DFT (PBE) predicts that RbCdAuS2 [Pcca] has a net moment of 0.00 μB/formula unit. WC predicts that Rh2CoSb [I4/mmm] has a magnetic moment of 2.03 μB/formula unit. DFT (r2SCAN) predicts that ZrTiCo2 [Fm-3m] has a net magnetic moment of 1.85 μB per formula unit. DFT (r2SCAN) gives Ni2Pt3 [R-3m] a total spin moment per formula unit of 0.00 μB. DFT (r2SCAN) predicts that Lu2SnS4 [P4_12_12] has a magnetic moment of 0.00 μB per formula unit. r2SCAN+D4 gives Li2CuGaF6 [Pnnm] a magnetic moment of 0.00 μB per formula unit. r2SCAN+rVV10 gives CsCuTiSeS2 [C2221] a magnetic moment of 0.00 μB per formula unit. r2SCAN+U gives BiV5O10 [P1] a magnetic moment of 7.00 μB/formula unit. DFT (r2SCAN) gives Ag2GeTe3 [Cc] a magnetic moment of 0.00 μB per formula unit. DFT (r2SCAN) predicts that Sr6Ca7 [R-3m] has a total magnetic moment of 0.30 μB per formula unit. DFT (r2SCAN) gives Cu4FeS4 [I-42m] a magnetic moment of 4.00 μB per formula unit. DFT (r2SCAN) gives Ni6ZnIn [P-6m2] (remark: another spin order may be lower) a magnetic moment per formula unit of 2.37 μB.